DFT results

hausmannite (trimanganese tetraoxide) by r2SCAN+U → rms vibrational amplitude of manganese in the c direction at 298 K 0.080 Å, rms displacement of Mn perpendicular to c at 298 K 0.070 Å, rms vibrational amplitude of oxygen in the c direction at 298 K 0.089 Å, rms displacement of O perpendicular to c at 298 K 0.074 Å
Ag3In3SnS8 [R-3m, No. 166] by DFT (r2SCAN) → normalized first moment of the occupied Sn 5s projected density of states about the VBM -8.07 eV, Sn 5p PDOS per atom integrated over occupied states 2.0, S 3p PDOS per atom integrated over occupied states 4.7, normalized first moment of the occupied S 3p projected density of states about the VBM -2.86 eV
sinoite (disilicon dinitride oxide), Al–C defect pair (Al_Si–C_N) by hybrid DFT (HSE06) → M_tot (q = 0) 0 Bohr magnetons, M_tot (q = -1) 1 Bohr magnetons, M_tot (q = -2) 0 Bohr magnetons
Na2ThBr6 [P-31m] by HSE06+D3(BJ) → calculated minimum direct band gap 5.518 eV, directionally averaged hole effective mass (harmonic mean) 1.047 m_0, G_VRH 7.31 GPa, E_VRH 18.72 GPa, C11 28.95 GPa, C12 9.65 GPa
Sr3GeSe4 [Pmn2_1, No. 31] by r2SCAN+rVV10 and r2SCAN → C44 15.3 GPa, C55 9.7 GPa, C66 13.6 GPa
TiMnPd14 [P4/mmm, No. 123] by DFT (r2SCAN) → density of states at the Fermi level 0.88 per eV per atom
Sn5Se6 [C2/m] by rev-vdW-DF2 → bulk elastic modulus 35 GPa
60.5SiO2·16.3B2O3·14GeO2·9.3SrO glass by r2SCAN+rVV10 (remark: a learned potential made the glass) → harmonic specific heat at 500 K 0.872 J/g·K, harmonic specific heat at 600 K 0.930 J/g·K